Simulation summary

Fr2Cu2TiTe4 (C222) by r2SCAN+rVV10 → V/N 32.8 A^3/atom
FeNi2MgN (P4/mmm) by HSE06 → V/N 11.4 A^3/atom
CaMo2O5 (P21/m), -1.5% biaxial strain in the (100) plane by PET-MAD-S 1.6 (machine-learned potential) → V/N 12.8 A^3/atom
FeNi3Al2 (P-3m1) by r2SCAN → V/N 11.6 A^3/atom